WMoNaCs3O8 in P3m1, -1% (0001) biaxial strain; r2SCAN; lowest ω_opt(Γ) (< 0 if imaginary): 38.86 1/cm; orientationally averaged electronic relative permittivity εr,∞: 2.755; directionally averaged long-wavelength refractive index: 1.660; double refraction (ne − no): 0.030
MnGeON in P4/nmm; r2SCAN+rVV10; number of electrons in occupied 3d states per Mn atom: 5.2; band center ε_3d − EF of occupied Mn states: -3.01 eV; number of electrons in occupied 4s states per Ge atom: 1.6; band center ε_4s − EF of occupied Ge states: -6.02 eV; number of electrons in occupied 4p states per Ge atom: 1.3; band center ε_4p − EF of occupied Ge states: -4.14 eV
Tl3SbS3 in R3m; r2SCAN+rVV10; mean net atomic charge of Tl from Bader analysis: 0.55 e; mean net atomic charge of Sb from Bader analysis: 1.15 e; mean net atomic charge of S from Bader analysis: -0.94 e
strontium bismuth tantalate (100) [Cmc21] on strontium titanate (100) [Pm-3m]; r2SCAN+rVV10 with HSE06 band edges; ΔEv (film relative to the substrate): -0.12 eV; ΔEc (film relative to the substrate): 0.28 eV
SnAuZr4C2 in P-6m2; r2SCAN; bulk modulus K: 145 GPa
Ni2CaTl3F9 in P-3m1; r2SCAN+U; mean Ni spin moment together with the spin it induces in its surroundings: 2 Bohr magnetons
chopinite Mg3P2O8 in P21/c; r2SCAN; root-mean-square displacement of Mg along one axis at 0 K: 0.051 Å; root-mean-square displacement of P along one axis at 0 K: 0.039 Å; root-mean-square displacement of O along one axis at 0 K: 0.054 Å
Zn2Pd2Ba in I4/mmm; r2SCAN; principal component of the electric field gradient at the barium site: 0.33 ×10²¹ V/m²; quadrupole asymmetry parameter for barium: 0.00; magnitude of the Ba quadrupole coupling constant: 1.86 MHz; maximum barium nuclear quadrupole resonance (NQR) frequency: 0.931 MHz; principal component of the electric field gradient at the palladium site: -5.69 ×10²¹ V/m²; quadrupole asymmetry parameter for palladium: 0.00
MoCrAlO6 in P42nm; r2SCAN+U and HSE06 (remark: signs depend on the cell's orientation); piezoelectric constant e15: -0.59 C/m²; piezoelectric constant e31: -0.32 C/m²; piezoelectric constant e33: -0.15 C/m²
InRh3Sc2 in P-3m1; G0W0 from r2SCAN; τe at 2 eV (G₀W₀): 10.8 fs; mean free path for inelastic scattering of 2 eV electrons at the G0W0 level: 1.9 nm; mean free path for inelastic scattering of 5 eV electrons at the G0W0 level: 0.8 nm; hot-hole lifetime at 2 eV (G0W0): 14.0 fs; inelastic mean free path (IMFP) of 2 eV holes from G₀W₀: 2.6 nm
Co2C in Pnnm, -2.25% (001) biaxial strain, out-of-plane dimension fixed; MS-B86bl; near-Fermi-level density of states (DOS, window half-width ≈ 0.2 eV): 0.828 states/eV per atom; E_strain: 18.73 meV per atom; average in-plane normal stress (+ tensile, − compressive): -16.00 GPa
V2CuAgO6 in C2/c; r2SCAN; number of electrons in occupied 4d states per Ag atom: 9.8; band center ε_4d − E_VBM of occupied Ag states: -2.44 eV; number of electrons in occupied 3d states per Cu atom: 9.6; band center ε_3d − E_VBM of occupied Cu states: -0.84 eV; number of electrons in occupied 3d states per V atom: 3.0; band center ε_3d − E_VBM of occupied V states: -5.06 eV
Na2SrCl4 in Cmcm; r2SCAN+rVV10; B/G ratio: 1.93; longitudinal sound velocity: 4.27 km/s; transverse sound velocity: 2.37 km/s; mean sound speed: 2.64 km/s; Debye temperature θD: 271 K; κph,min: 0.60 W/m-K
ordered Ta0.75Nb0.25C in Fmm2; PBEsol; ΔEf: -0.24 eV per atom
MgTl2Cs3Br9 in P-3m1; r2SCAN+rVV10; plasma energy: 0.47 eV; RMS Fermi velocity: 3.20 ×10⁵ m/s; resistivity–mean free path product (ρλ): 755 ×10⁻¹⁶ Ω m²; ωp,min: 0.18 eV; largest principal value of ωp: 0.55 eV; ρ0λ along the best axis: 538 ×10⁻¹⁶ Ω m²
MoSi2-type AlAu2 in I4/mmm; AM05; near-Fermi-level density of states (DOS, window half-width ≈ 0.4 eV): 0.235 states/eV per atom
SrC2-I, holes; r2SCAN with spin–orbit coupling; Seebeck coefficient α for a doping density of 1e+18/cm³ at 900 K: 858 μV/K; Seebeck coefficient α for a doping density of 1e+19/cm³ at 900 K: 660 μV/K; Seebeck coefficient α for a doping density of 1e+20/cm³ at 900 K: 462 μV/K; Seebeck coefficient α for a doping density of 1e+21/cm³ at 900 K: 267 μV/K
NaVO(AsO4) in P21/c; r2SCAN+U; elastic tensor component C46: 14.6 GPa
Ac2AgIn3 in Cm; r2SCAN; ratio of absorption cross-section to particle volume for a small sphere suspended in water at wavelengths of 400 to 700 nm: 13 μm²/μm³; ratio of absorption cross-section to particle volume for a small sphere suspended in water at wavelengths of 700 to 1350 nm: 4.9 μm²/μm³
Mo3V4Ta in P4/mmm; PET-OMat-S (machine-learned potential); lowest ω_opt(Γ) (< 0 if imaginary): 110.7 1/cm
Ti2Al2BiY2RbO12 in Cm; DD-RSH-CAM with spin-orbit coupling; calculated bandgap energy: 5.09 eV
Sn6Mn4Ca in I-42m; r2SCAN; calculated bandgap energy: 0.00 eV
Bi2STeCl2 in P3m1; optB88-vdW; mean atomic volume: 30.8 Å^3/atom
MgV2O5B in Pbam; r2SCAN+U; ΔE_hull: 0.0 meV per atom; crystal density: 4.14 g/cm3